## AlInN2 (space group Cm, #8)
r2SCAN results
volume of the conventional unit cell: 205.2 Å³
number of formula units Z: 4

## Pu2Tl3NaSe6 (space group C2/m, #12)
r2SCAN+rVV10 results
volume of the conventional unit cell (24 atoms): 690.7 Å³

## In2GeTe4 (space group P21)
r2SCAN+rVV10 results
volume of the conventional unit cell (Z = 6): 1370 Å³

## monoclinic barium carbonate
r2SCAN results
volume of the conventional unit cell: 156.9 Å³
number of atoms in the cell: 10

## Ru3LaAs2 (space group P6/mmm, #191)
PBEsol results
volume of the conventional unit cell: 102.6 Å³
number of formula units Z: 1

## Zr2CrTi2Mn (space group Cmcm)
r2SCAN results
volume of the conventional unit cell (24 atoms): 400.2 Å³

## In2Sc2YN5 (space group R3m, #160)
PET-OMat-S (machine-learned potential) results
volume of the conventional unit cell (hexagonal axes, 30 atoms): 382.4 Å³
volume per atom: 12.75 Å³

## CsPOBrCl3 (space group P1, #1)
PET-OMAD-S (machine-learned potential) results
volume of the conventional unit cell (Z = 1): 202.7 Å³

## NiK2Br6 (space group Fm-3m, #225)
r2SCAN+rVV10 results
volume of the conventional unit cell (Z = 4): 1004 Å³

## VRu2Sb (space group Fm-3m, #225)
r2SCAN results
volume of the conventional unit cell: 241.3 Å³
number of formula units Z: 4

## Pb3SeTe2 (space group I4/mmm, #139)
MACE-MPA-0 (machine-learned potential) results
volume of the conventional unit cell (12 atoms): 405.0 Å³
volume per atom: 33.75 Å³

## rhombohedral Fe17Gd2
r2SCAN results
volume of the conventional unit cell (hexagonal axes): 788.9 Å³
number of formula units Z: 3

## HgCd3Te4 (space group Cm, #8)
Stillinger-Weber (force field) results
volume of the conventional unit cell (16 atoms): 542.5 Å³

## Ga2PSb (space group I-42d, #122)
BEEF-vdW results
volume of the conventional unit cell (16 atoms): 404.9 Å³

## Sm2HgO4 (space group C2/m)
r2SCAN results
volume of the conventional unit cell: 447.4 Å³
number of formula units Z: 4
volume per atom: 15.98 Å³

## InRb2CsBrCl3 (space group Pm, #6)
r2SCAN results
volume of the conventional unit cell: 306.9 Å³
number of atoms in the cell: 8

## Fe2AlSi (space group P4/mmm)
r2SCAN results
volume of the conventional unit cell (Z = 1): 42.84 Å³
volume per atom: 10.71 Å³

## Ni4Ti3 (space group R-3, #148)
MACE-MPA-0 (machine-learned potential) results
volume of the conventional unit cell (hexagonal axes): 556.6 Å³
number of formula units Z: 6
volume per atom: 13.25 Å³

## NiBaGe (space group Pnma, #62)
r2SCAN+SOC results
volume of the conventional unit cell (12 atoms): 302.5 Å³

## ZnIr2NaGe2 (space group P4/nmm, #129)
r2SCAN+rVV10 results
volume of the conventional unit cell: 209.4 Å³
number of atoms in the cell: 12
volume per atom: 17.45 Å³

## Mg2CaS3 (space group C2/m, #12)
HSE06 results
volume of the conventional unit cell (24 atoms): 464.5 Å³

## orthorhombic perovskite silver niobate (space group Pbcm, #57)
HSE06 results
volume of the conventional unit cell (40 atoms): 490.4 Å³

## 2H-tin disulfide (space group P-3m1, #164)
PET-OMat-S+D3(BJ) (machine-learned potential) results
volume of the conventional unit cell (3 atoms): 67.82 Å³
volume per atom: 22.61 Å³

## Ti4Ni3 (space group P6/mmm)
vdW-DF3-opt1 results
volume of the conventional unit cell: 93.21 Å³
number of atoms in the cell: 7